RaMgCr2O8 (P-3m1) | r2SCAN meta-GGA | radium electric field gradient (V_zz) -31.2 ×10²¹ V/m² | quadrupole asymmetry parameter for radium 0.00 | magnesium electric field gradient (V_zz) -0.49 ×10²¹ V/m² | quadrupole asymmetry parameter for magnesium 0.00 | absolute value of eQV_zz/h at the magnesium nucleus 2.36 MHz | highest ν_NQR(Mg) 0.709 MHz
Ag2UW2O10 (Pnma, orthorhombic) | r2SCAN meta-GGA | uranium electric field gradient (V_zz) 76.4 ×10²¹ V/m² | quadrupole asymmetry parameter for uranium 0.98 | tungsten electric field gradient (V_zz) -22.5 ×10²¹ V/m² | quadrupole asymmetry parameter for tungsten 0.77
Pd4AuIn (C2/m, monoclinic) | r2SCAN meta-GGA | indium electric field gradient (V_zz) 4.49 ×10²¹ V/m² | quadrupole asymmetry parameter for indium 0.13 | absolute value of eQV_zz/h at the indium nucleus 83.8 MHz | highest ν_NQR(In) 13.9 MHz
CaHf(SO4)3 (R3c) | r2SCAN meta-GGA | calcium electric field gradient (V_zz) 1.60 ×10²¹ V/m² | quadrupole asymmetry parameter for calcium 0.00 | absolute value of eQV_zz/h at the calcium nucleus 1.58 MHz | highest ν_NQR(Ca) 0.338 MHz | hafnium electric field gradient (V_zz) -3.12 ×10²¹ V/m² | quadrupole asymmetry parameter for hafnium 0.00
K2LaIO6 (Fm-3m) | r2SCAN meta-GGA | potassium electric field gradient (V_zz) 0.00 ×10²¹ V/m² | lanthanum electric field gradient (V_zz) 0.00 ×10²¹ V/m² | iodine electric field gradient (V_zz) 0.00 ×10²¹ V/m² | oxygen electric field gradient (V_zz) 14.0 ×10²¹ V/m² | quadrupole asymmetry parameter for oxygen 0.00 | absolute value of eQV_zz/h at the oxygen nucleus 8.65 MHz
ordered LaPdSb0.5As0.5 (P-6m2, hexagonal) | r2SCAN meta-GGA | lanthanum electric field gradient (V_zz) 0.18 ×10²¹ V/m² | quadrupole asymmetry parameter for lanthanum 0.00 | absolute value of eQV_zz/h at the lanthanum nucleus 0.888 MHz | highest ν_NQR(La) 0.190 MHz | antimony electric field gradient (V_zz) -6.07 ×10²¹ V/m² | quadrupole asymmetry parameter for antimony 0.00
CsCo2PdBr8 (R-3, rhombohedral) | r²SCAN+U+rVV10 | cesium electric field gradient (V_zz) 6.05 ×10²¹ V/m² | quadrupole asymmetry parameter for cesium 0.24 | absolute value of eQV_zz/h at the cesium nucleus 0.502 MHz | highest ν_NQR(Cs) 0.107 MHz | cobalt electric field gradient (V_zz) -1.36 ×10²¹ V/m² | quadrupole asymmetry parameter for cobalt 0.55
SrLaPt4 (F-43m) | r2SCAN meta-GGA | strontium electric field gradient (V_zz) 0.00 ×10²¹ V/m² | lanthanum electric field gradient (V_zz) 0.00 ×10²¹ V/m²
ZrTa3N6 (P21/m, monoclinic) | r2SCAN meta-GGA | zirconium electric field gradient (V_zz) 1.54 ×10²¹ V/m² | quadrupole asymmetry parameter for zirconium 0.00 | absolute value of eQV_zz/h at the zirconium nucleus 6.55 MHz | highest ν_NQR(Zr) 1.96 MHz
YFeBC (P4/nmm) | r2SCAN meta-GGA | yttrium electric field gradient (V_zz) 2.46 ×10²¹ V/m² | quadrupole asymmetry parameter for yttrium 0.00 | iron electric field gradient (V_zz) 2.87 ×10²¹ V/m² | quadrupole asymmetry parameter for iron 0.00 | boron electric field gradient (V_zz) -2.13 ×10²¹ V/m² | quadrupole asymmetry parameter for boron 0.00
CuAg4 (P4/nmm, tetragonal) | r2SCAN meta-GGA | copper electric field gradient (V_zz) 0.21 ×10²¹ V/m² | quadrupole asymmetry parameter for copper 0.00 | absolute value of eQV_zz/h at the copper nucleus 1.12 MHz | highest ν_NQR(Cu) 0.562 MHz
Ca2Pt4Ge3 (Cmce, orthorhombic) | r2SCAN meta-GGA | calcium electric field gradient (V_zz) 1.40 ×10²¹ V/m² | quadrupole asymmetry parameter for calcium 0.72 | absolute value of eQV_zz/h at the calcium nucleus 1.38 MHz | highest ν_NQR(Ca) 0.280 MHz
V3MnGa (C2/m, monoclinic) | r2SCAN meta-GGA | manganese electric field gradient (V_zz) -1.89 ×10²¹ V/m² | quadrupole asymmetry parameter for manganese 0.41 | absolute value of eQV_zz/h at the manganese nucleus 15.1 MHz | highest ν_NQR(Mn) 4.39 MHz | gallium electric field gradient (V_zz) 4.43 ×10²¹ V/m² | quadrupole asymmetry parameter for gallium 0.54
Hf3ZrZn4 (P4/mmm) | r2SCAN meta-GGA | zirconium electric field gradient (V_zz) -0.71 ×10²¹ V/m² | quadrupole asymmetry parameter for zirconium 0.00 | absolute value of eQV_zz/h at the zirconium nucleus 3.01 MHz | highest ν_NQR(Zr) 0.902 MHz
NbVNi2 (P4/mmm, tetragonal) | r2SCAN meta-GGA | niobium electric field gradient (V_zz) -3.21 ×10²¹ V/m² | quadrupole asymmetry parameter for niobium 0.00 | absolute value of eQV_zz/h at the niobium nucleus 24.8 MHz | highest ν_NQR(Nb) 4.14 MHz | vanadium electric field gradient (V_zz) 0.67 ×10²¹ V/m² | quadrupole asymmetry parameter for vanadium 0.00
MgV2O4 (I41/a, tetragonal) | r²SCAN+U | magnesium electric field gradient (V_zz) -0.061 ×10²¹ V/m² | quadrupole asymmetry parameter for magnesium 0.23 | absolute value of eQV_zz/h at the magnesium nucleus 0.292 MHz | highest ν_NQR(Mg) 0.087 MHz | vanadium electric field gradient (V_zz) -7.28 ×10²¹ V/m² | quadrupole asymmetry parameter for vanadium 0.10